compound  symmetry  theory  result
KAl₄O₆I  P6/mmm  DFT-LDA  unit-cell volume 227.0 Å³; number of atoms in the cell 12
SnGe₃Se₄  C2/m  GGA-PBEsol  unit cell volume 362.1 Å³; number of formula units Z 2
HoSc3V4Si4  Pm  GGA-PBE  cell volume 205.9 Å³; number of atoms in the cell 12
MgSe  P63mc  GGA-PBE  unit-cell volume (20 atoms) 538.1 Å³; volume per atom 26.90 Å³
Sc₄Ir₃RhPt₄Zn₄  P-43m  r²SCAN  volume of the unit cell (16 atoms) 245.4 Å³
SeOF2  Pca21  r2SCAN+D4  volume of the unit cell (16 atoms) 252.4 Å³
Ga₂AlAs₃  F222  PET-MAD-S 1.6 (machine-learned potential)  volume of the unit cell 446.3 Å³; number of formula units Z 4
YLuNi₂Sb₂  P-4m2  DFT-LDA  unit-cell volume (Z = 1) 117.6 Å³
BiTlF₆  R-3  GGA-PBEsol  cell volume V (hexagonal axes) 464.8 Å³; number of formula units Z 3
half-Heusler ZrCoSb  -  GGA-PBEsol  volume of the unit cell (Z = 4) 218.9 Å³
SrCaPb2Te4  P2/m  GGA-PBEsol  unit-cell volume (8 atoms) 270.1 Å³
Zn4Te3S  P-43m  GGA-PBE  conventional cell volume 215.9 Å³; number of formula units Z 1; volume per atom 26.98 Å³
C2H6Br2SSe  P21/c  r2SCAN+D3(BJ)  cell volume V 719.2 Å³; number of atoms in the cell 48
PdGaSnIrTe₂  P2₁/c  r2SCAN+rVV10  cell volume 521.0 Å³; number of atoms in the cell 24
Ta2MnFe  P4/mmm  r²SCAN  unit cell volume (4 atoms) 56.82 Å³
GaBAs₂  P3m1  GGA-PBEsol  volume of the unit cell (Z = 1) 71.68 Å³